First-principles data

According to r2SCAN+rVV10 with HSE06 band edges, a sulfur interstitial (S_i) in ordered Hg0.5Cd0.5S [Pmn2_1, orthorhombic] (growth conditions giving the lowest defect formation energy) (remark: further charges may be stable) has a defect formation energy at the valence band maximum (q = +4) of 0.71 eV, a defect formation energy at the valence band maximum (q = +3) of 0.25 eV, a defect formation energy at the valence band maximum (q = +2) of 0.47 eV, a defect formation energy at the valence band maximum (q = +1) of 0.69 eV and a defect formation energy at the valence band maximum (q = 0) of 1.24 eV.
According to r2SCAN+rVV10 with HSE06 band edges, antimony incorporated on the tellurium sublattice (Sb_Te) in alpha-As2Te3 (most favourable growth environment for this defect, position 4i, (x, y, z) = (0.28, 0, 0.34)) (remark: further charges may be stable) has a defect formation energy at the valence band maximum (q = +1) of 1.06 eV and a defect formation energy at the valence band maximum (q = -1) of 1.16 eV.
At the r2SCAN with HSE06 band edges level, molybdenum incorporated on the arsenic sublattice (Mo_As) in Na3Cd2AsO6 [C2/m, monoclinic] (growth conditions giving the lowest defect formation energy) (remark: further charges may be stable) shows a defect formation energy at the valence band maximum (q = +1) of -2.16 eV and a defect formation energy at the valence band maximum (q = -1) of 3.25 eV.
According to r2SCAN with HSE06 band edges, an interstitial lithium atom (Li_i) in orthorhombic Sr2Si (growth conditions giving the lowest defect formation energy) has a defect formation energy at the valence band maximum (q = +1) of 0.12 eV and a defect formation energy at the valence band maximum (q = 0) of 0.93 eV.
At the r2SCAN+rVV10 with HSE06 band edges level, a strontium interstitial (Sr_i) in Ra2SrSe3 [P-3m1, trigonal] (growth conditions giving the lowest defect formation energy) shows a defect formation energy at the valence band maximum (q = +2) of -2.26 eV, a defect formation energy at the valence band maximum (q = +1) of 0.44 eV and a defect formation energy at the valence band maximum (q = 0) of 3.36 eV.
According to r2SCAN with HSE06 band edges, magnesium incorporated on the yttrium sublattice (Mg_Y) in high-temperature Y(BH4)3 (atomic chemical potentials pinned by the products of host decomposition) has a defect formation energy at the valence band maximum (q = +1) of -0.09 eV and a defect formation energy at the valence band maximum (q = -1) of 6.47 eV.
At the r2SCAN with HSE06 band edges level, a zinc vacancy (V_Zn) in ZnBeSe2 [I-42d, tetragonal] (growth conditions giving the lowest defect formation energy) shows a defect formation energy at the valence band maximum (q = +2) of 1.68 eV, a defect formation energy at the valence band maximum (q = -1) of 2.55 eV and a defect formation energy at the valence band maximum (q = -2) of 3.81 eV.
According to r2SCAN with HSE06 band edges, F on S's site in 8H-ZnS [P63mc] (site 2b at 1/3 2/3 0.84, in the growth that favours it most) (remark: further charges may be stable) has a defect formation energy at the valence band maximum (q = +1) of -0.69 eV and a defect formation energy at the valence band maximum (q = -1) of 4.40 eV.
According to r2SCAN with HSE06 band edges, Ce on Ag's site in Ag2Al2Se3S [C2] (in the growth that favours it most) has a defect formation energy at the valence band maximum (q = +3) of 0.38 eV, a defect formation energy at the valence band maximum (q = +2) of -0.18 eV, a defect formation energy at the valence band maximum (q = +1) of 1.54 eV, a defect formation energy at the valence band maximum (q = 0) of 3.80 eV and a defect formation energy at the valence band maximum (q = -1) of 6.73 eV.
According to r2SCAN+rVV10 with HSE06 band edges, selenium on the cadmium site (Se_Cd) in ordered Mg0.5Cd0.5Se [P-4m2, tetragonal] (growth conditions giving the lowest defect formation energy) has a defect formation energy at the valence band maximum (q = +2) of 0.67 eV, a defect formation energy at the valence band maximum (q = +1) of 0.96 eV, a defect formation energy at the valence band maximum (q = 0) of 1.69 eV, a defect formation energy at the valence band maximum (q = -1) of 3.66 eV and a defect formation energy at the valence band maximum (q = -2) of 5.65 eV.
According to r2SCAN+rVV10 with HSE06 band edges, an interstitial hydrogen atom (H_i) in kesterite AgCuZnSnSe4 (growth conditions giving the lowest defect formation energy) has a defect formation energy at the valence band maximum (q = +1) of 0.98 eV, a defect formation energy at the valence band maximum (q = 0) of 1.76 eV and a defect formation energy at the valence band maximum (q = -1) of 2.55 eV.
At the r2SCAN+rVV10 with HSE06 band edges level, a selenium vacancy (V_Se) in Mg2Ga2SeS4 [P-3m1, trigonal] (growth conditions giving the lowest defect formation energy) (remark: further charges may be stable) shows a defect formation energy at the valence band maximum (q = +2) of -0.31 eV, a defect formation energy at the valence band maximum (q = +1) of 0.89 eV and a defect formation energy at the valence band maximum (q = 0) of 2.20 eV.
According to r2SCAN with HSE06 band edges, tin on the zinc site (Sn_Zn) in wurtz-kesterite Li2ZnSnSe4 (growth conditions giving the lowest defect formation energy) has a defect formation energy at the valence band maximum (q = +2) of -1.62 eV, a defect formation energy at the valence band maximum (q = +1) of -0.46 eV, a defect formation energy at the valence band maximum (q = 0) of 0.95 eV, a defect formation energy at the valence band maximum (q = -1) of 3.37 eV and a defect formation energy at the valence band maximum (q = -2) of 5.89 eV.
At the r2SCAN with HSE06 band edges level, zirconium incorporated on the yttrium sublattice (Zr_Y) in double perovskite Ba2YTaO6 [Fm-3m, cubic] (growth conditions giving the lowest defect formation energy) (remark: The perfect crystal gains by a distortion that a defect or a carrier set off in another calculation, so it is probably unstable at 0 K, and these numbers are for the undistorted form) shows a defect formation energy at the valence band maximum (q = +1) of -4.24 eV and a defect formation energy at the valence band maximum (q = 0) of 0.72 eV.
According to r2SCAN with HSE06 band edges, Cd on Ag's site in SrAgP [P63/mmc] (in the growth that favours it most) has a defect formation energy at the valence band maximum (q = +1) of 0.44 eV and a defect formation energy at the valence band maximum (q = 0) of 1.20 eV.
At the r2SCAN with HSE06 band edges level, strontium on the gallium site (Sr_Ga) in Sr3Ga2O6 [I4/mmm, tetragonal] (growth conditions giving the lowest defect formation energy) shows a defect formation energy at the valence band maximum (q = +1) of 2.03 eV, a defect formation energy at the valence band maximum (q = 0) of 2.66 eV and a defect formation energy at the valence band maximum (q = -1) of 3.60 eV.
According to r2SCAN+rVV10 with HSE06 band edges, fluorine incorporated on the selenium sublattice (F_Se) in ordered Hg0.5Cd0.5Se0.5S0.5 [R3m, rhombohedral] (growth conditions giving the lowest defect formation energy) has a defect formation energy at the valence band maximum (q = +1) of 0.41 eV, a defect formation energy at the valence band maximum (q = 0) of 1.09 eV and a defect formation energy at the valence band maximum (q = -1) of 2.31 eV.
At the r2SCAN+rVV10 with HSE06 band edges level, Cu on Sn's site in Cu2CdSnTe4 [I-42m] (in the growth that favours it most) shows a defect formation energy at the valence band maximum (q = -2) of 1.84 eV and a defect formation energy at the valence band maximum (q = -3) of 2.98 eV.
At the r2SCAN with HSE06 band edges level, a barium vacancy (V_Ba) in podlesnoite (BaCa2(CO3)2F2) (growth conditions giving the lowest defect formation energy) (remark: further charges may be stable) shows a defect formation energy at the valence band maximum (q = -1) of 4.79 eV and a defect formation energy at the valence band maximum (q = -2) of 7.01 eV.
At the r2SCAN+rVV10 with HSE06 band edges level, chromium incorporated on the indium sublattice (Cr_In) in zincblende InAs (growth conditions giving the lowest defect formation energy) shows a defect formation energy at the valence band maximum (q = +1) of 1.23 eV, a defect formation energy at the valence band maximum (q = 0) of 1.38 eV and a defect formation energy at the valence band maximum (q = -1) of 2.08 eV.
According to r2SCAN with HSE06 band edges, lead incorporated on the bismuth sublattice (Pb_Bi) in BiSc(BO3)2 [R-3, rhombohedral] (growth conditions giving the lowest defect formation energy) has a defect formation energy at the valence band maximum (q = 0) of 0.92 eV and a defect formation energy at the valence band maximum (q = -1) of 2.30 eV.
According to r2SCAN+rVV10 with HSE06 band edges, a selenium vacancy (V_Se) in CuAlSnSe4 [I-4, tetragonal] (growth conditions giving the lowest defect formation energy) has a defect formation energy at the valence band maximum (q = 0) of 1.77 eV.
At the r2SCAN with HSE06 band edges level, B on Si's site in Al2Si2O7 [C2/c] (in the growth that favours it most) (remark: further charges may be stable) shows a defect formation energy at the valence band maximum (q = 0) of 2.58 eV and a defect formation energy at the valence band maximum (q = -1) of 4.47 eV.
According to r2SCAN+rVV10 with HSE06 band edges, mercury on the selenium site (Hg_Se) in ordered Mg0.5Hg0.5Se [P3m1, trigonal] (1b site (1/3, 2/3, 0.11), under the growth conditions most favorable for the defect) (remark: further charges may be stable) has a defect formation energy at the valence band maximum (q = +2) of 0.98 eV, a defect formation energy at the valence band maximum (q = +1) of 2.06 eV and a defect formation energy at the valence band maximum (q = 0) of 2.60 eV.